DFT results

Crystal	Space group	Method	Result
Cu3MnZr4	No. 123	r2SCAN	unscreened plasma energy of free electrons 4.06 eV; least unscreened plasma energy over polarisations 3.15 eV; lowest plasmon 14.09 eV; plasmonic quality −ε1/ε2 at 633 nm 0.15; sunlight absorbed by an opaque piece 42 %; daylight through a 10 nm film 34 %
SmTlS2	No. 166	r2SCAN+rVV10	formation energy -1.71 eV per atom
Sn2Ni	No. 225	PBEsol+DMFT	largest lasting moment of a d shell in the paramagnet 0.049 μB; largest instantaneous moment of a d shell 0.954 μB; mass enhancement of the quasiparticles 1.132
Ga3Fe2Mn4	No. 164	r2SCAN	formation energy -0.13 eV per atom